Calculated properties

GFN1-xTB (tight binding) gives Ga4As3P (space group Amm2, no. 38) a cell volume V of 397.6 Å³ and a number of formula units Z of 2.

r2SCAN+D3(BJ) gives GaAl3P2Sb2 (space group Amm2, no. 38) a cell volume V of 387.9 Å³ and a number of formula units Z of 2.

r2SCAN+rVV10 gives RbBiS2 (space group C2/c) a cell volume V (16 atoms) of 514.7 Å³.

PET-OMat-S (machine-learned potential) predicts that InLi3Se2 (space group Cmme, no. 67) has a cell volume V (Z = 4) of 750.1 Å³ and a volume per atom of 31.25 Å³.

HSE06 predicts that Ba3Zn2O5 (space group Immm) has a cell volume V of 336.3 Å³ and a number of formula units Z of 2.

revTPSS predicts that Ta2CrAg (space group P4/mmm, no. 123) has a cell volume V (Z = 1) of 63.91 Å³.

LDA predicts that Pb2Pt2SSe3 (space group P4mm) has a cell volume V of 170.4 Å³ and a number of atoms in the cell of 8.

SevenNet-l3i5+D3(BJ) (machine-learned potential) predicts that CsRb3AuI2Cl (space group Pm, no. 6) has a cell volume V of 359.8 Å³ and a number of atoms in the cell of 8.

r2SCAN+U predicts that Li5Ni3Mn2O10 (space group P-1, no. 2) has a cell volume V of 169.6 Å³ and a number of atoms in the cell of 20.

r²SCAN gives Ta2PdAl3 (space group P6_3/mmc, no. 194) a cell volume V (Z = 2) of 184.6 Å³.

PBEsol gives cubic Laves phase LaCo2 a cell volume V (Z = 8) of 363.9 Å³ and a volume per atom of 15.16 Å³.

r2SCAN+rVV10 gives SnSb2Te4 (space group R-3m, no. 166) a cell volume V (hexagonal axes) of 682.7 Å³ and a number of formula units Z of 3.

r²SCAN predicts that CaCo2B2 (space group Fddd) has a cell volume V of 476.4 Å³ and a number of formula units Z of 8.

PET-OMat-S (machine-learned potential) gives Ta4Rh3Au (space group I4/mmm) a cell volume V of 259.9 Å³ and a number of formula units Z of 2.

MACE-MPA-0 (machine-learned potential) gives MgCd2S2Se (space group P3m1, no. 156) a cell volume V of 159.1 Å³ and a number of atoms in the cell of 6.

r2SCAN+D3(BJ) predicts that TiNbSe4 (space group P2/m, no. 10) has a cell volume V (6 atoms) of 131.0 Å³.

PET-OMat-S (machine-learned potential) predicts that Hf2Pd3Ag (space group P4mm, no. 99) has a cell volume V (Z = 1) of 105.1 Å³.

HSE06 gives ScNbO3(TeO3) (space group P3) a cell volume V of 115.9 Å³ and a number of atoms in the cell of 9.

HSE06 gives Li2ZnThTe4 (space group P2/m) a cell volume V of 224.2 Å³ and a number of atoms in the cell of 8.

r²SCAN gives MnRhSi (space group Pnma, no. 62) a cell volume V of 166.8 Å³ and a number of formula units Z of 4.

r2SCAN+rVV10 gives Zn2NBr (space group Pna2_1, no. 33) a cell volume V of 282.1 Å³ and a number of formula units Z of 4.

r²SCAN gives Ni5CuGaTe2 (space group I4mm, no. 107) a cell volume V (18 atoms) of 269.8 Å³ and a volume per atom of 14.99 Å³.

PBEsol gives CuGaSSe (space group Cc, no. 9) a cell volume V of 317.2 Å³, a number of formula units Z of 4 and a volume per atom of 19.83 Å³.

r²SCAN gives Ca2SnSe2S (space group Imm2, no. 44) a cell volume V of 309.7 Å³ and a number of formula units Z of 2.

PBEsol gives HMgOF (space group Pmn2_1, no. 31) a cell volume V of 69.52 Å³ and a number of atoms in the cell of 8.

r²SCAN gives Y4O4S3 (space group Amm2, no. 38) a cell volume V of 372.0 Å³, a number of formula units Z of 2 and a volume per atom of 16.91 Å³.

r²SCAN predicts that RbY2SbO5 (space group Fmmm, no. 69) has a cell volume V (72 atoms) of 1237 Å³.

r2SCAN+D3(BJ) gives TaNbGaB (space group Cm, no. 8) a cell volume V (16 atoms) of 236.7 Å³.

r²SCAN predicts that Ca2InRuO6 (space group C2/m, no. 12) has a cell volume V of 245.8 Å³, a number of formula units Z of 2 and a volume per atom of 12.29 Å³.

PBE+D3 predicts that AgGaS2 (space group Ama2, no. 40) has a cell volume V of 694.0 Å³ and a number of atoms in the cell of 32.

LAK gives orthorhombic VIr a cell volume V (Z = 4) of 112.2 Å³.

LDA gives RuIr (space group P-6m2, no. 187) a cell volume V (2 atoms) of 26.81 Å³.